Computed values

Task: estimate the DFT-r2SCAN result for AuAgCl6 [P312, #149].
Answer: mass density 4.529 g/cm^3, average distance from each atom to its closest neighbor 2.409 Å, a-axis length 6.125 Å and lattice constant c 5.840 Å

Task: estimate the r2SCAN+rVV10 result for amorphous Ge25Sb18Se57 (remark: a learned potential made the glass).
Answer: ρ 4.840 g/cm^3, Young's modulus of elasticity 21.3 GPa, average coordination number 2.71, average nearest-neighbor bond length 2.510 Å and energy of formation ΔE_f -0.166 eV/atom

Task: estimate the DFT-r2SCAN result for Ni3ReTe8 [P-3m1].
Answer: mass density 7.82 g/cm^3, decomposition energy ΔE_d (compound minus competing phases) 118 meV/atom, atomization energy per atom 3.40 eV/atom and Fermi-level density of states 0.55 per eV per atom

Q: What does DFT-r2SCAN give for Mg3Ga2Se6 [R3]?
A: The mass density is 3.90 g/cm^3, the decomposition energy ΔE_d (compound minus competing phases) is 44 meV/atom and the atomization energy per atom is 3.45 eV/atom.

Task: estimate the DFT-r2SCAN result for MoZnAl2 [I4/mmm, #139].
Answer: mass density 6.11 g/cm^3, decomposition energy ΔE_d (compound minus competing phases) -20 meV/atom, atomization energy per atom 3.87 eV/atom and Fermi-level density of states 0.07 per eV per atom

Q: What does DFT-PBEsol give for Y3LuTe2SeS [Pm]?
A: The mass density is 6.861 g/cm^3, the average distance from each atom to its closest neighbor is 2.782 Å, the a-axis length is 7.081 Å, the b is 4.036 Å, the lattice constant c is 7.222 Å and the β (conventional cell) is 108.7 °.

Task: estimate the r2SCAN+D4 result for 1T''-VTe2.
Answer: mass density 6.47 g/cm^3, decomposition energy ΔE_d (compound minus competing phases) 94 meV/atom and Fermi-level density of states 0.53 per eV per atom

Task: estimate the DFT-r2SCAN result for Sc2Ti4N5 [C2/m, #12].
Answer: mass density 4.83 g/cm^3, decomposition energy ΔE_d (compound minus competing phases) 26 meV/atom, atomization energy per atom 6.50 eV/atom and Fermi-level density of states 0.38 per eV per atom